Simulation summary

| compound | symmetry | functional | remark | result |
|---|---|---|---|---|
| SiSn | P3m1 | GFN1-xTB (tight binding) | - | unit cell volume 324.4 Å³; number of atoms in the cell 12 |
| Ga4P3As | R3m | DFT (PBEsol) | - | unit cell volume (hexagonal axes) 497.2 Å³; number of formula units Z 3 |
| BaSrCdAs2 | Cmc21 | CHGNet 0.3.0+D3(BJ) (machine-learned potential) | - | volume of the conventional unit cell 592.3 Å³; number of formula units Z 4; volume per atom 29.62 Å³ |
| CoNi3 | I4/mmm | r2SCAN meta-GGA | - | cell volume V 169.4 Å³; number of atoms in the cell 16 |
| Ta2WCo5Ni4 | Pmm2 | DFT (PBEsol) | - | volume of the conventional unit cell 138.9 Å³; number of atoms in the cell 12 |
| Ag2HgSiSeTe3 | Cm | DFT-LDA | - | cell volume V (16 atoms) 447.6 Å³ |
| Hf2RuAu | Fm-3m | HSE06 hybrid DFT | - | conventional cell volume (Z = 4) 292.2 Å³; volume per atom 18.26 Å³ |
| Li2Cr3TeO8 | R-3m | DFT (PBEsol) | - | volume of the unit cell (hexagonal axes) 452.6 Å³; number of atoms in the cell 42; volume per atom 10.78 Å³ |
| Ta2B | I4/mcm | PET-MAD-S 1.6 (machine-learned potential) | - | unit cell volume 163.1 Å³; number of formula units Z 4 |
| LaRuZnB2 | I-4m2 | DFT (PBEsol) | - | volume of the unit cell (Z = 2) 145.5 Å³ |
| VCoGe | Pnma | CHGNet 0.3.0 (machine-learned potential) | doubtful: it relaxed to a cell whose proportions differ from the given one's by over 8% | cell volume 155.6 Å³; number of atoms in the cell 12 |
| SrPt3Al2 | P6/mmm | r2SCAN meta-GGA | - | volume of the conventional unit cell (Z = 1) 109.4 Å³ |
| Mn2PdCdSb2 | R3m | PET-OMat-S (machine-learned potential) | not the ground state | volume of the unit cell (hexagonal axes) 408.3 Å³; number of atoms in the cell 18 |
| PuCoC2 | Amm2 | r2SCAN meta-GGA | - | conventional cell volume 99.25 Å³; number of atoms in the cell 8; volume per atom 12.41 Å³ |
| Y2B3C5 | Pmc21 | DFT (PBE) | - | unit cell volume 205.6 Å³; number of formula units Z 2 |
| RhAl3 | R-3m | PET-OMat-S (machine-learned potential) | - | unit cell volume (hexagonal axes) 185.3 Å³; number of formula units Z 3 |
| SrRu2O6 | P63/mcm | MACE-MPA-0 (machine-learned potential) | - | conventional cell volume 264.9 Å³; number of formula units Z 2 |
| Zr2Ni | I4/mcm | SevenNet-l3i5 (machine-learned potential) | - | unit-cell volume (Z = 4) 222.4 Å³; volume per atom 18.53 Å³ |
| MnSnVO6 | P21/c | r2SCAN+U+rVV10 | - | unit-cell volume (Z = 4) 421.6 Å³; volume per atom 11.71 Å³ |
| CdSnO3 | R3m | r2SCAN meta-GGA | - | cell volume (hexagonal axes, Z = 3) 201.7 Å³ |
| BaFe12O19 | P63/mmc | BLYP | - | volume of the unit cell 720.6 Å³; number of formula units Z 2 |
| BiSi2Se6 | P-1 | r2SCAN meta-GGA | - | unit-cell volume (Z = 2) 552.8 Å³ |
| Mn2PtReF12 | R-3 | r2SCAN+U | - | unit cell volume (hexagonal axes, Z = 3) 651.8 Å³; volume per atom 13.58 Å³ |
| GdZrNi2As2 | P-3m1 | r2SCAN meta-GGA | - | cell volume 103.6 Å³; number of atoms in the cell 6 |
| orthorhombic ZnSiN2 | Pna21 | CHGNet 0.3.0 (machine-learned potential) | - | cell volume 169.0 Å³; number of atoms in the cell 16; volume per atom 10.56 Å³ |
| Sc3RhGa3Si2 | P-62m | PET-OMat-S (machine-learned potential) | - | unit cell volume 154.5 Å³; number of formula units Z 1 |
| Hf3Os | Immm | r2SCAN meta-GGA | - | unit cell volume (8 atoms) 155.5 Å³ |
| MgZn4SeS4 | Cm | DFT (PBEsol) | - | volume of the unit cell 409.5 Å³; number of formula units Z 2 |
| CaYCuAs2 | P63mc | r2SCAN meta-GGA | - | cell volume (Z = 2) 219.3 Å³; volume per atom 21.93 Å³ |
| VCo2PtSi2 | P21/m | DFT (PBE) | - | unit cell volume 148.0 Å³; number of atoms in the cell 12 |
| Pt2PdIn4 | R-3m | DFT (PBEsol) | - | volume of the unit cell (hexagonal axes) 435.8 Å³; number of atoms in the cell 21 |
| Ti3N2H | R3m | r2SCAN meta-GGA | - | conventional cell volume (hexagonal axes) 344.5 Å³; number of atoms in the cell 36; volume per atom 9.570 Å³ |